DFT results

Formula	Symmetry	Method	Remark	Result
KAuPb	P6₃/mmc	r2SCAN meta-GGA	-	total magnetic moment 0.00 μB/formula unit
L12 FePt₃	Pm3̄m	MVS	not the ground state	net moment 5.08 μB/formula unit
rock-salt lead monoselenide	-	r2SCAN meta-GGA	-	total spin moment 0.00 μB/formula unit
lithium magnesium germanate	Pmn2₁	HSE06 hybrid DFT	-	net magnetic moment 0.00 μB/formula unit
Sc₃CoCu₂	P4/mmm	DFT-LDA	-	total spin moment 0.04 μB/formula unit
LaAu3Zn5	P21/m	r2SCAN meta-GGA	-	total magnetic moment 0.00 μB/formula unit
Zn2ScTi2TaO10	P21/c	r2SCAN meta-GGA	-	total spin moment per formula unit 0.00 μB
ScFe₂GeC	Cmcm	PBEsol+SOC	other calculations of this phase find no net moment	net moment 1.47 μB/formula unit
Cs₂MnFeC₆N₆	Fm3̄m	HSE06 hybrid DFT	-	magnetic moment 5.00 μB/formula unit
Ta₅B₂P	I4/mcm	r2SCAN meta-GGA	-	net moment m per formula unit 0.00 Bohr magnetons
CaMnSO₂	P4/mmm	DFT-LDA	-	magnetic moment per formula unit 0.00 μB
Cu2MnHfF8	I-4	PBE+U	another spin order may be lower	magnetic moment 5.00 μB/formula unit
CaLa₃H₁₁	R3m	r2SCAN meta-GGA	-	magnetic moment per formula unit 0.00 μB
Cu2CoO4	Fd-3m	r²SCAN+U+rVV10	-	total magnetic moment 1.00 μB per formula unit
SrNi₂Ge	R3̄m	r2SCAN meta-GGA	-	net magnetic moment 0.00 μB per formula unit
Ti₃Mn₃BP₂	P6̄2m	r2SCAN meta-GGA	-	magnetic moment 0.00 μB per formula unit
VCrFe	P4/nmm	GGA-PBEsol	other calculations of this phase find no net moment	magnetic moment 1.38 μB/formula unit
NbMoF₈	Cmmm	r²SCAN+U+rVV10	-	net moment m per formula unit 0.00 Bohr magnetons
Sr2Ta2O7	Cmc21	r²SCAN+rVV10	-	total spin moment 0.00 μB per formula unit
Mn₂PdBi₂	I4/mmm	r²SCAN+rVV10	-	total magnetic moment 0.00 μB/formula unit
Sc₂FeCu	P4/mmm	r2SCAN meta-GGA	-	net moment 1.26 μB/formula unit
CuBS2	Pna21	r2SCAN meta-GGA	-	total magnetic moment per formula unit 0.00 μB
TcAlSi	I4mm	r2SCAN meta-GGA	-	total spin moment 0.00 μB/formula unit
Ni₂PdSnO₅	P2₁	r²SCAN+U+rVV10	the magnetic order is undecided	total magnetic moment 1.00 μB/formula unit